formula & symmetry & theory & result \\
\hline
O$_{2}$SeW & #123 & PBEsol+U & cell volume (Z = 1) 71.52 Å³ \\
Ni3Sb & Pm-3m & PET-OMat-S (machine-learned potential) & cell volume (Z = 1) 51.54 Å³ \\
Bi$_{12}$CoO$_{20}$ & #197 & r²SCAN & cell volume (66 atoms) 1057 Å³; volume per atom 16.02 Å³ \\
H$_{6}$MgMn$_{7}$ & #225 & r²SCAN & cell volume (Z = 4) 507.9 Å³ \\
D022 Al$_{3}$V & - & HISS & cell volume (8 atoms) 113.5 Å³ \\
Ir$_{3}$Se$_{5}$Te & #8 & GGA-PBE & cell volume (18 atoms) 375.4 Å³ \\
GaIn$_{2}$P$_{3}$ & #44 & PET-OMAD-S (machine-learned potential) & cell volume (Z = 2) 282.3 Å³ \\
TaV4W & F-43m & HSE & cell volume (Z = 4) 343.2 Å³; volume per atom 14.30 Å³ \\